First-principles data

1. Ti₁₁Sb₅ (I422, #97): r2SCAN meta-GGA electron occupation of the 3d subshell per titanium atom 3.0, centre of gravity of the occupied Ti 3d states with respect to the Fermi energy -1.34 eV, electron occupation of the 5s subshell per antimony atom 1.5, centre of gravity of the occupied Sb 5s states with respect to the Fermi energy -10.41 eV, electron occupation of the 5p subshell per antimony atom 3.8, centre of gravity of the occupied Sb 5p states with respect to the Fermi energy -3.81 eV
2. dimolybdenum phosphide (Mo₂P) (P2₁/m, #11): r2SCAN meta-GGA mean atomic volume 14.8 Å3/atom